{"formula": "VFeP", "sg": "Pnma", "xc": "r2SCAN", "remark": "With all its spins parallel, the crystal lies 7.0 meV per spin above this order in r2SCAN, which is far less than in the model. So its spins don't follow the model, and none of these values can be relied on", "Néel transition temperature [K]": 183, "molecular-field ordering temperature [K]": 238, "TCW [K]": -281, "magnon bandwidth W [meV]": 215, "fastest spin-wave speed [km s⁻¹]": 100, "minimum spin-wave velocity [km s⁻¹]": 55}
{"formula": "Sr2FeSbO6", "sg": "Fm-3m", "xc": "r2SCAN", "Néel transition temperature [K]": 62, "molecular-field ordering temperature [K]": 140, "TCW [K]": -346, "magnon bandwidth W [meV]": 27, "fastest spin-wave speed [km s⁻¹]": 16, "minimum spin-wave velocity [km s⁻¹]": 4.6, "experiment": "Sr2FeSbO6 (perovskite): Néel temperature 36 K"}
{"formula": "ScCrBr6", "sg": "P-31c", "xc": "r2SCAN+U+rVV10", "Néel transition temperature [K]": 7.8, "molecular-field ordering temperature [K]": 11, "TCW [K]": 7.1, "magnon bandwidth W [meV]": 2.6, "fastest spin-wave speed [km s⁻¹]": 0.50, "minimum spin-wave velocity [km s⁻¹]": 0.27}
{"formula": "BiNiO(AsO4)", "sg": "P-1", "xc": "r2SCAN+U", "Néel transition temperature [K]": 9.8, "molecular-field ordering temperature [K]": 16, "TCW [K]": -14, "magnon bandwidth W [meV]": 4.4, "fastest spin-wave speed [km s⁻¹]": 2.8, "minimum spin-wave velocity [km s⁻¹]": 0.64}
{"formula": "SnMoF6", "sg": "P-1", "xc": "r2SCAN+U", "Néel transition temperature [K]": 2.7, "molecular-field ordering temperature [K]": 3.4, "TCW [K]": 0.65, "magnon bandwidth W [meV]": 1.2, "fastest spin-wave speed [km s⁻¹]": 0.40, "minimum spin-wave velocity [km s⁻¹]": 0.23}
{"formula": "V2MoTe6", "sg": "C2/m", "xc": "r2SCAN", "Néel transition temperature [K]": 102, "molecular-field ordering temperature [K]": 206, "TCW [K]": -168}
{"formula": "CsBa2Co2F11", "sg": "I-4m2", "xc": "r2SCAN+U", "Néel transition temperature [K]": 6.9, "molecular-field ordering temperature [K]": 113, "TCW [K]": -116, "magnon bandwidth W [meV]": 6.7, "fastest spin-wave speed [km s⁻¹]": 4.0, "minimum spin-wave velocity [km s⁻¹]": 1.2}
{"formula": "NbV2Mn3", "sg": "P4/mmm", "xc": "r2SCAN", "remark": "may be wrong, to judge by measurements", "Néel transition temperature [K]": 2480, "magnon bandwidth W [meV]": 935, "fastest spin-wave speed [km s⁻¹]": 110, "minimum spin-wave velocity [km s⁻¹]": 86}
{"formula": "Ba3Mn2TaO9", "sg": "C2/m", "xc": "r2SCAN+U", "Néel transition temperature [K]": 195, "molecular-field ordering temperature [K]": 1090, "TCW [K]": 809, "magnon bandwidth W [meV]": 301, "fastest spin-wave speed [km s⁻¹]": 16}
{"formula": "C5H3CuN5O2", "sg": "C2/c", "xc": "r2SCAN+rVV10", "Néel transition temperature [K]": 11, "molecular-field ordering temperature [K]": 32, "TCW [K]": -1.4, "magnon bandwidth W [meV]": 25, "fastest spin-wave speed [km s⁻¹]": 6.5, "minimum spin-wave velocity [km s⁻¹]": 0.55}
{"formula": "ZnNiP2O7", "sg": "P-1", "xc": "r2SCAN+U", "Néel transition temperature [K]": 9.0, "molecular-field ordering temperature [K]": 17, "TCW [K]": -1.9, "magnon bandwidth W [meV]": 6.3, "fastest spin-wave speed [km s⁻¹]": 1.7, "minimum spin-wave velocity [km s⁻¹]": 0.58}
{"formula": "FrMgNiF6", "sg": "Imma", "xc": "r2SCAN+U", "Néel transition temperature [K]": 27, "molecular-field ordering temperature [K]": 151, "TCW [K]": -146, "magnon bandwidth W [meV]": 79, "fastest spin-wave speed [km s⁻¹]": 43, "minimum spin-wave velocity [km s⁻¹]": 5.6}